[r²SCAN+U] UV₂O₆ (P-31m): cell volume V = 102.9 Å³, number of atoms in the cell = 9, volume per atom = 11.43 Å³
[r2SCAN meta-GGA] MnGaGe (P4/nmm): conventional cell volume (Z = 2) = 94.88 Å³, volume per atom = 15.81 Å³
[r²SCAN+U+rVV10] Rb₂CdFeCl₆ (C2/m): unit cell volume (Z = 4) = 1049 Å³
[DFT (PBEsol)] Ca₂LaInSi (I4mm): conventional cell volume = 283.7 Å³, number of formula units Z = 2
[r2SCAN meta-GGA] ordered Ba₃Sb₀.₅P₁.₅ (I-42d): unit-cell volume = 3032 Å³, number of atoms in the cell = 80, volume per atom = 37.90 Å³
[r2SCAN meta-GGA] Zr2Te3 (R-3): volume of the conventional unit cell (hexagonal axes) = 866.7 Å³, number of formula units Z = 6, volume per atom = 28.89 Å³
[r2SCAN meta-GGA] TaNbCrRu (P4mm): volume of the unit cell = 60.64 Å³, number of formula units Z = 1, volume per atom = 15.16 Å³
[DFT (PBEsol)] HgZnS₂ (P6₃mc): cell volume V = 177.6 Å³, number of formula units Z = 2